Calculations on PtSrO₃ (Cmcm) with r²SCAN yield a heat capacity at constant volume (50 K) of 15.0 J/(mol K), a heat capacity at constant volume (100 K) of 40.0 J/(mol K), a heat capacity at constant volume (200 K) of 76.5 J/(mol K), a heat capacity at constant volume (298 K) of 96.5 J/(mol K), a heat capacity at constant volume (600 K) of 116.5 J/(mol K) and a heat capacity at constant volume (1000 K) of 121.5 J/(mol K).
With r²SCAN, we obtain for PtBiSbO₆ (P-31c) a heat capacity at constant volume (50 K) of 34.2 J/(mol K), a heat capacity at constant volume (100 K) of 73.8 J/(mol K), a heat capacity at constant volume (200 K) of 134.1 J/(mol K), a heat capacity at constant volume (298 K) of 170.1 J/(mol K), a heat capacity at constant volume (600 K) of 207.9 J/(mol K) and a heat capacity at constant volume (1000 K) of 217.8 J/(mol K).